Calculated properties

Ir6 Nb1 Zn5 (space group Cmmm, No. 65)
functional: r2SCAN
reflectance (450 nm): 52 %
reflectance (550 nm): 49 %
reflectance (633 nm): 48 %
reflectance (650 nm): 48 %

Ba1 Ca1 Se2 (space group R-3m, No. 166)
functional: r2SCAN+rVV10
bulk over shear modulus: 1.65
longitudinal sound speed: 4.29 km/s
transverse sound speed: 2.48 km/s
mean sound speed: 2.76 km/s
Debye temperature: 262 K
minimum lattice thermal conductivity: 0.53 W/(m K)

La2Ag4InSn3 (space group P-4m2)
functional: r2SCAN
interband ε2 (0.5 eV): 57
interband ε2 (0.75 eV): 36
interband ε2 (1 eV): 20
interband ε2 (1.25 eV): 22
interband ε2 (1.5 eV): 22
interband ε2 (2 eV): 18

As2 Ca1 Ni1 Rh1 (space group I-4m2, No. 119)
functional: r2SCAN
plasma frequency: 3.93 eV
rms Fermi velocity: 3.76 ×10⁵ m/s
resistivity times mean free path: 13.3 ×10⁻¹⁶ Ω m²
lowest plasma frequency: 3.64 eV
highest plasma frequency: 4.46 eV
resistivity times mean free path along best axis: 13.1 ×10⁻¹⁶ Ω m²

aluminogermanate sodalite Li4Al3Ge3O12Cl, 300 K
functional: r2SCAN
lattice thermal conductivity: 7.8 W/(m K)
isotopically pure lattice thermal conductivity: 7.9 W/(m K)
lattice thermal conductivity in 100 nm grains: 4.0 W/(m K)
lattice thermal diffusivity: 3.7 mm²/s
isochoric heat capacity: 2.11 MJ/(m³ K)
heat capacity weighted anharmonic linewidth percent of frequency: 2.1

rhombohedral Ba2PCl(10-14) on top of PbFCl-type BaHBr(001)
functional: r2SCAN+rVV10 with HSE06 band edges
valence offset (film less substrate): 1.75 eV
conduction offset (film less substrate): -0.517 eV

cubic VN(100) on rhombohedral LaCuO2(01-12)
functional: r2SCAN+rVV10
shortest distance across: 2.04 Å
interface dipole: 0.82 eV

Ag1 F3 Na1 (space group P2_1/c, No. 14)
functional: r2SCAN shifted to the HSE06 gap
computed onset above band gap: 0.12 eV
onset of direct absorption at 10 per μm: 2.86 eV
direct absorption at 589 nm: 0.00 per μm
efficiency of an ideal solar cell 0.5 μm thick by direct absorption: 8.1 %

C6H4Cl2 (space group P21/c)
functional: r2SCAN+rVV10
energy above hull: 184 meV/atom
cohesive energy: 4.93 eV/atom
density: 1.67 g/cm³

Ir1 Mn1 Pt1 Rh1 (space group Pmmm, No. 47)
functional: r2SCAN + SOC
orbital moments (spins along a, Ir): -0.032 μB
orbital moments (spins along b, Ir): -0.029 μB

InBi (indium monobismuthide) (space group P4/nmm, No. 129)
functional: vdW-DF-cx
density: 9.15 g/cm³
states at Fermi level: 0.21 per eV per atom

Ga1 Sc2 Zn1 (space group Fm-3m, No. 225)
functional: WC
density of states within about 0.2 eV of the Fermi level: 0.682 states/eV per atom
mean Fermi velocity: 3.064 10⁵ m/s

Ba1 Mn2 Nd1 O5 (space group P4/mmm, No. 123)
functional: HSE06
remark: 4f moments left out
sizes of the largest moments within atomic spheres (Mn): 3.71 μB

In2 S5 (space group Cc, No. 9)
functional: r2SCAN+rVV10
elastic constant (C46): -1.3 GPa

Ba1 Bi2 Pd2 (space group P2_1/m, No. 11)
functional: r2SCAN+rVV10
elastic constant (C46): -5.8 GPa

Ti6AgAu (space group F4132), 2 + 2 superlattice
functional: BEEF-vdW
formation energy: -0.11 eV/atom

Ag1 Ba1 La1 Se3 (space group Cmcm, No. 63)
functional: r2SCAN+rVV10
field gradient Vzz (La): 3.12 ×10²¹ V/m²
field gradient's asymmetry (La): 0.24
quadrupole coupling size (La): 15.5 MHz
highest NQR line (La): 3.31 MHz

Co1 Nb1 V1 (space group Imma, No. 74)
functional: r2SCAN
states at the Fermi level per eV per atom of its element (Nb 4d): 1.00
states at the Fermi level per eV per atom of its element (V 3d): 0.94
states at the Fermi level per eV per atom of its element (Co 3d): 0.71

Tl2ScPuS4 (space group P2/m)
functional: r2SCAN+rVV10
electron effective mass: 6.40 m_e

Mg14SnSb (space group P-6m2)
functional: r2SCAN
states at the Fermi level per eV per atom of its element (Sn 5s): 0.031
states at the Fermi level per eV per atom of its element (Sn 5p): 0.60
states at the Fermi level per eV per atom of its element (Sb 5s): 0.016
states at the Fermi level per eV per atom of its element (Sb 5p): 0.30

Sc9HfZr2 (space group P4/mmm)
functional: r2SCAN
states at the Fermi level: 1.18 per eV per atom

ferroelectric orthorhombic zirconium(IV) oxide, nickel interstitial, under the most favorable growth conditions for the defect
functional: r2SCAN with HSE06 band edges
remark: further charges may be stable
formation energy with Fermi level at valence band top (charge -2): 12.87 eV

ZrIr4Sn6 (space group I-42m)
functional: r2SCAN
absorption of a small sphere in water (400 to 700 nm): 9.3 μm²/μm³
absorption of a small sphere in water (700 to 1350 nm): 6.2 μm²/μm³

Ag1 Au2 Cu1 In8 (space group I4/mmm, No. 139)
functional: r2SCAN
formation energy: -0.19 eV/atom

C20H20I3N4O2Re (space group P-1, No. 2)
functional: r2SCAN+rVV10
computed least direct gap: 1.98 eV
computed band gap with spin-orbit coupling: 1.95 eV

UHO (space group F-43m)
functional: r2SCAN
electrons per atom (filled shells, U 6d): 1.7
band centre from the Fermi level (filled shells, U 6d): -5.28 eV
electrons per atom (filled shells, U 5f): 3.1
band centre from the Fermi level (filled shells, U 5f): -0.79 eV
electrons per atom (filled shells, O 2p): 4.6
band centre from the Fermi level (filled shells, O 2p): -5.82 eV

Bi1 F6 Na2 Rb1 (space group R3, No. 146)
functional: r2SCAN
mean Bader charge (Rb): 0.91 e
mean Bader charge (Na): 0.90 e
mean Bader charge (Bi): 2.19 e
mean Bader charge (F): -0.82 e

Bi1 Sb1 Te3 (space group P2/m, No. 10), missing antimony atom
functional: HSE06
transition level above valence band (+1/-3): 0.17 eV
transition level below conduction band (+1/-3): 0.48 eV

PtCu2Au (space group P4/mmm)
functional: r2SCAN
plasma frequency: 6.96 eV
rms Fermi velocity: 9.07 ×10⁵ m/s
resistivity times mean free path: 9.41 ×10⁻¹⁶ Ω m²
lowest plasma frequency: 6.96 eV
highest plasma frequency: 6.97 eV
resistivity times mean free path along best axis: 8.90 ×10⁻¹⁶ Ω m²

TiNb2O7 (titanium niobate) (space group Cm, No. 8), mobile electrons
functional: r2SCAN + SOC
Seebeck coefficient at 300 K (doping 1e+18 per cm³): -504 μV/K
Seebeck coefficient at 300 K (doping 1e+19 per cm³): -309 μV/K
Seebeck coefficient at 300 K (doping 1e+20 per cm³): -133 μV/K
Seebeck coefficient at 300 K (doping 1e+21 per cm³): -12 μV/K

Cu2ZnSiSe3S (space group Cm), electrons
functional: r2SCAN + SOC
Seebeck coefficient at 900 K (doping 1e+18 per cm³): -432 μV/K
Seebeck coefficient at 900 K (doping 1e+19 per cm³): -251 μV/K
Seebeck coefficient at 900 K (doping 1e+20 per cm³): -140 μV/K

Ga4 Ni1 Rh2 Sr1 (space group R-3m, No. 166)
functional: r2SCAN
field gradient Vzz (Sr): 0.17 ×10²¹ V/m²
field gradient's asymmetry (Sr): 0.00
quadrupole coupling size (Sr): 1.22 MHz
highest NQR line (Sr): 0.204 MHz